Computed values

Task: estimate the r²SCAN result for Fe2Rh3Sn in Cmmm.
Answer: shear elastic modulus 79 GPa and modulus of elasticity in tension 211 GPa

Task: estimate the MS-PBEl result for TaPdCuIn intermetallic in F$\bar{4}$3m.
Answer: DOS near E$_F$ (about ±0.2 eV) 0.451 states/eV per atom and mean Fermi velocity ⟨v$_F$⟩ 4.685 10⁵ m/s

Task: estimate the r²SCAN result for platinum scandium tantalum oxide (PtScTaO$_6$) in P4$_2$nm (temp. 300 K).
Answer: a-axis lattice thermal conductivity of a single 100 nm grain 8.1 W/(m·K), phonon thermal conductivity in the b direction inside one 100 nm grain 8.1 W/(m·K) and κ$_L$ along c in a single 100 nm grain 7.1 W/(m·K)

Task: estimate the r²SCAN result for Cd$_2$Rb$_2$H$_4$ClF in I4/mmm (lattice fixed to that of Rb$_2$Mg$_2$H$_4$ClF).
Answer: mean nearest-neighbour (NN) spacing 2.319 Å and average Cd-site bond length (5 nearest neighbors) 2.117 Å

Q: What does PET-OMAD-S (machine-learned potential) give for ZrCuSn intermetallic in P6$_3$mc (ε$_{biax}$ = +1.5% in the (0001) plane, all other strains zero)?
A: The minimum optical phonon frequency ω$_{min}$ at the Γ point (imaginary modes negative) is 98.19 cm-1.

Task: estimate the r2SCAN+rVV10 result for KRhTe2 in R-3m.
Answer: volume 27.6 Å³/atom

Task: estimate the r2SCAN with HSE06's shift result for As$_{30}$Te$_{59}$Se$_{11}$ glass (remark: a learned potential made the glass; this method failed a lab check: Tauc gap, between like materials).
Answer: calculated band gap energy by the Tauc method 0.719 eV

Task: estimate the r²SCAN result for SrCu$_4$Sn$_{12}$ intermetallic in Im$\bar{3}$.
Answer: η$_Q$(Sn) 0.24

Task: estimate the r2SCAN+rVV10 result for I-42d SiO2(001) on I41/amd Mg2NF(001).
Answer: shortest nearest-neighbour distance across the interface 1.68 Å

Task: estimate the r²SCAN result for IrNb3(PO4)6 in R3.
Answer: refractive index n$_⊥$ for polarisation normal to c 1.976 and refractive index for light polarized along the c axis 1.943

Task: estimate the r2SCAN+rVV10 result for Tm$_2$CBrCl in P3m1.
Answer: valence-band hole effective mass within the ab plane 1.5 m0 and c-axis hole effective mass 34 m0

Task: estimate the PBEsol result for ZnSiS$_3$ in R$\bar{3}$.
Answer: minimum optical phonon frequency ω$_{min}$ at the Γ point (imaginary modes negative) 56.55 cm-1, average high-frequency dielectric constant 7.939, static refractive index n(0) averaged over directions 2.818 and linear birefringence (e-ray index minus o-ray index) -0.386

Q: What does r2SCAN+rVV10 give for C12H32Br2NiO4S6 in P-1?
A: The energy offset ΔE to the next same-spin valence band is 0.06 eV.

Task: estimate the r2SCAN+U and HSE06 result for CrScTeO$_6$ in P$\bar{3}$1c.
Answer: optical permittivity ε$_{opt}$ 4.11, phonon contribution to the static permittivity 9.56, refr. index 2.03, birefringence 0.156, electronic zero-frequency reflectivity R(0) 0.115 and electronic dipole polarizability 12.2 Å³ per formula unit

Q: What does r²SCAN give for the (100) surface of YCo2In in Pmma (ending in Co over YCoIn and, on the other side, ending in YCoIn over Co)?
A: The average surface energy is 1.47 J/m2 and the average tensile surface stress (τ$_{11}$ + τ$_{22}$)/2 is 2.1 N/m.

Q: What does r2SCAN+rVV10 give for beta-CuH$_4$P$_2$O$_4$?
A: The B$_0$ is 23 GPa.